DFT results

crystal & symmetry & theory & result \\
\hline
Ba3OTe2 & P-3m1 & DFT (PBEsol) & volume of the unit cell 201.2 Å³; number of atoms in the cell 6; volume per atom 33.53 Å³ \\
Pt2SeS & Fmmm & hybrid DFT (HSE06) & unit cell volume 643.3 Å³; number of formula units Z 8 \\
TaNb2W3 & P4/mmm & DFT (r2SCAN) & volume of the conventional unit cell (Z = 1) 100.8 Å³; volume per atom 16.80 Å³ \\
Au2CdSnS4 & I-42m & PBEsol+D3 & unit cell volume 370.7 Å³; number of atoms in the cell 16 \\
InAl2GaP2Sb2 & Pm & r²SCAN+D3(BJ)+SOC & unit cell volume 203.9 Å³; number of atoms in the cell 8 \\
AuCd-type MoIr & - & r²SCAN+SOC & cell volume V (4 atoms) 58.92 Å³ \\
Sc3Hf2TiIr6 & Cmmm & r²SCAN+SOC & unit-cell volume (Z = 2) 399.7 Å³ \\
CdAu2GeTe2Se2 & C2 & r²SCAN+rVV10 & volume of the unit cell 442.6 Å³; number of atoms in the cell 16 \\
KLaTi2O6 & I-42m & BLYP & unit cell volume (20 atoms) 251.5 Å³ \\
Bi2FeO6 & P321 & r²SCAN+U & volume of the unit cell 348.8 Å³; number of formula units Z 3 \\
Ba2ZnTeO6 & Fm-3m & r²SCANh & unit cell volume 536.8 Å³; number of atoms in the cell 40 \\
TaSiCSn & P3m1 & DFT (PBEsol) & unit cell volume (Z = 3) 197.2 Å³; volume per atom 16.43 Å³ \\
MgCr6Sn & I4/mmm & DFT (r2SCAN) & cell volume 499.5 Å³; number of atoms in the cell 32 \\
Pb2STe & C2/m & DFT (PBE) & cell volume V 602.3 Å³; number of formula units Z 4 \\
PbCO3 & P3221 & rev-vdW-DF2 & volume of the unit cell 214.3 Å³; number of formula units Z 3 \\
InGa5As5Sb & P3m1 & DFT (PBE) & unit cell volume (Z = 1) 314.0 Å³ \\